First-principles data

tetragonal CoWZrSi2 (I-4m2, tetragonal), +1.5% biaxial strain in the (001) plane | DFT (PBEsol) | density of electronic states g(E) within roughly 0.2 eV on either side of the Fermi level 0.937 states/eV per atom | electron spin polarization in an energy window around EF -32.78 % | highest spin moment of any atom 0.730 Bohr magnetons | elastic strain energy 4.756 meV per atom | average in-plane stress (σxx + σyy)/2 (tensile > 0) 3.156 GPa
triclinic C14H11LiO4 (P-1, triclinic), oxygen vacancy (VO), site 2i at 0.34 0.66 1.0, in equilibrium with the phases into which the crystal would decompose | r2SCAN+rVV10 with HSE06 band edges (remark: further charges may be stable) | E_form at the VBM (q = 0) 0.66 eV
trigonal Os2BiK3O9 (P-3m1, trigonal) | r2SCAN meta-GGA | asymmetry parameter η of the Bi EFG tensor 0.00
hexagonal Lu5Ge3O (P6_3/mcm, hexagonal) | r2SCAN meta-GGA | free-carrier plasma energy without interband screening 2.01 eV | lowest principal unscreened plasma frequency 1.89 eV | ħω of the lowest plasmon 15.96 eV | absorptance averaged over the solar spectrum in the opaque limit 54 % | light transmittance τv of a 10 nm layer 33 % | width of the hyperbolic frequency range 0.00 eV
A15 V3Sb (Pm-3n), (100) surface, ending in half a plane of V over V2Sb | r2SCAN meta-GGA | WF 3.9 eV
Hf4GaC2Te (P-6m2) | r2SCAN meta-GGA | product of resistivity and electron mean free path along the least favourable axis 73.2 ×10⁻¹⁶ Ω m²
ThNI (P4/nmm), interstitial Th, in the growth that favours it most | r2SCAN+rVV10 with HSE06 band edges | E_form at the VBM (q = +4) -2.38 eV | E_form at the VBM (q = +3) -1.38 eV | E_form at the VBM (q = +2) 0.46 eV | E_form at the VBM (q = +1) 2.64 eV | E_form at the VBM (q = -1) 8.32 eV | E_form at the VBM (q = -2) 12.96 eV
hexagonal Zn2Ca (P6_3/mmc, hexagonal) | r2SCAN meta-GGA | ΔHf -0.3 eV/atom [experiment: Zn2Ca (Imma): formation enthalpy -22.5 kcal/mol (298 K)]
trigonal Mo3Ge2Sn (P3m1, trigonal) | r2SCAN meta-GGA | calculated energy gap 0.0 eV
orthorhombic PtZrSc2 (Cmcm, orthorhombic) | r2SCAN meta-GGA | occupation n_3d per Sc atom 1.8 | centre of gravity of the occupied Sc 3d states with respect to the Fermi energy -1.63 eV | occupation n_4d per Zr atom 3.1 | centre of gravity of the occupied Zr 4d states with respect to the Fermi energy -1.44 eV | occupation n_5d per Pt atom 8.9 | centre of gravity of the occupied Pt 5d states with respect to the Fermi energy -4.08 eV
orthorhombic WV (Imma, orthorhombic) | r2SCAN meta-GGA | density of states at the Fermi level with spin-orbit coupling 0.83 per eV per atom | E_coh with spin-orbit coupling 6.19 eV/atom
tetragonal PuYO2Te (I4mm, tetragonal) | r2SCAN meta-GGA | hole effective mass mh* in the (001) plane 5.6 mₑ | c-axis hole mass mh,c 14 mₑ
monoclinic LaSO4Br (C2/m, monoclinic) | r2SCAN meta-GGA | r2SCAN band gap without spin-orbit coupling 3.27 eV
O3-NiO2 | r2SCAN+U+rVV10 | conduction-band effective mass parallel to the ab plane 0.84 mₑ | electron effective mass along [001] 1.3 mₑ
trigonal Al2SrGe2O8 (P-3, trigonal), hole carriers | r2SCAN+SOC (remark: The holes are so heavy that they may hop rather than move in bands, which the calculation assumes) | absolute Seebeck coefficient S(T = 900 K) at doping level N = 1e+18 cm⁻³ 869 μV/K | absolute Seebeck coefficient S(T = 900 K) at doping level N = 1e+19 cm⁻³ 670 μV/K | absolute Seebeck coefficient S(T = 900 K) at doping level N = 1e+20 cm⁻³ 472 μV/K | absolute Seebeck coefficient S(T = 900 K) at doping level N = 1e+21 cm⁻³ 277 μV/K
CaO2 (Pna21) | CAM-B3LYP | volume per atom 12 A^3/atom